GGA-PBEsol run on rhombohedral KN3 in #166 finished: average electron effective mass = 1.09 m_e
HSE run on rhombohedral Cd5S2SeTe2 in #160 finished: average electron effective mass = 0.12 m_e
GGA-PBEsol run on rhombohedral Al7As5Sb2 in #160 finished: average electron effective mass = 0.33 m_e
WC run on monoclinic Na2CaHfTe4 in #10 (remark: doubtful: the gap is so narrow that the bands may be inverted) finished: average electron effective mass = 0.31 m_e
r²SCAN run on monoclinic Ba16Re6O37 in #12 finished: average electron effective mass = 1.30 m_e
r²SCAN run on tetragonal Np2Zr2O5Se2 in #139 finished: average electron effective mass = 0.87 m_e
GLLB-SC run on monoclinic GaAl7P2As6 in #6 (remark: doubtful) finished: average electron effective mass = 0.34 m_e
r2SCAN+rVV10 run on orthorhombic K3GaSb2 in #72 finished: average electron effective mass = 0.65 m_e
r2SCAN+rVV10 run on triclinic C10H18MgN12O6 in #2 finished: average electron effective mass = 5.80 m_e
r2SCAN+U run on cubic Sr2VWO6 in #225 finished: average electron effective mass = 0.80 m_e
r2SCAN+rVV10 run on monoclinic CuMgInTe3 in #8 finished: average electron effective mass = 0.14 m_e
r²SCAN run on monoclinic Ba2Zn(PO4)2 in #12 finished: average electron effective mass = 0.60 m_e
DFT-LDA run on rhombohedral MgGe3S2Se2 in #166 (remark: doubtful) finished: average electron effective mass = 0.17 m_e
r2SCAN+rVV10 run on monoclinic C2H10As2N2O4 in #15 finished: average electron effective mass = 1.60 m_e
DFT-LDA run on orthorhombic Li3BrI2 in #44 finished: average electron effective mass = 0.35 m_e
r2SCAN+rVV10 run on orthorhombic Hg2AsCl in #51 finished: average electron effective mass = 0.11 m_e
r2SCAN+U run on monoclinic Sr2UPuO6 in #14 finished: average electron effective mass = 3.00 m_e
r²SCAN run on rhombohedral In2Ga5As7 in #160 (remark: doubtful: the gap is so narrow that the bands may be inverted) finished: average electron effective mass = 0.03 m_e
r²SCAN run on Ra4ZrRu3O12 in R-3m finished: average electron effective mass = 6.00 m_e
PBEsol+D3 run on hexagonal InAl2P2As in #186 finished: average electron effective mass = 0.30 m_e
r2SCAN+D3(BJ) run on triclinic C20H20S2 in #2 (remark: doubtful: two programs disagree under rVV10) finished: average electron effective mass = 2.33 m_e
r²SCAN run on orthorhombic Sr2RhO3 in #71 finished: average electron effective mass = 1.40 m_e
r²SCAN run on tetragonal Ti2Pt2SnSi in #115 (remark: doubtful) finished: average electron effective mass = 0.63 m_e
DFT-LDA run on rhombohedral LuAuSSe in #166 finished: average electron effective mass = 0.20 m_e
r²SCAN run on Tl2SrCr2O8 in R-3m finished: average electron effective mass = 5.20 m_e
r²SCAN run on rhombohedral Mg2HgZnTe4 in #160 finished: average electron effective mass = 0.10 m_e
r²SCAN run on monoclinic ordered Cs0.75Rb0.25O in #5 finished: average electron effective mass = 1.20 m_e
v2-sregTM run on dry ice (CO2) finished: average electron effective mass = 0.72 m_e
r2SCAN+rVV10 run on C22H13ClN2 in P-1 finished: average electron effective mass = 4.60 m_e
r2SCAN+U run on orthorhombic Mn2OF3 in #63 finished: average electron effective mass = 0.75 m_e
r²SCAN run on monoclinic Ca3Si2O7 in #14 finished: average electron effective mass = 0.55 m_e
GGA-PBEsol run on monoclinic SrNb2O6 in #12 finished: average electron effective mass = 1.09 m_e